Compound & Space group & Method & Result & expt. \\
\hline
monoclinic gallium selenide & #12 & HSE06 hybrid DFT & calculated smallest direct gap 2.55 eV & GaSe (phase not stated): smallest direct gap = 2.02 eV (single crystal, 298 K) \\
monoclinic PuLuBa$_2$O$_6$ & #12 & r2SCAN meta-GGA & calculated smallest direct gap 1.30 eV & - \\
orthorhombic Hf$_2$SrO$_4$F$_2$ & #60 & HSE06 hybrid DFT & calculated smallest direct gap 6.89 eV; calculated electronic band gap E$_g$ with SOC included 6.86 eV & - \\
tetragonal Al$_2$CuLiSe$_4$ & #82 & HSE06 hybrid DFT & calculated smallest direct gap 3.00 eV; density ρ 4.07 g/cm^3; formation energy with respect to competing phases 3 meV/atom & - \\